DFT results

Task: estimate the PET-OMAD-S (machine-learned potential) result for CaMg2Ir in Cmcm, no. 63.
Answer: lowest optical phonon at the zone centre (negative if imaginary) 51.56 cm⁻¹

Task: estimate the r²SCAN result for the In 3d core level of In3GaP4 in P-43m, no. 215 (reference: indium, in space group 139).
Answer: binding energy from the valence band top 443.77 eV, binding energy shift -0.13 eV, initial state part of the shift -0.73 eV and screening part of the shift 0.61 eV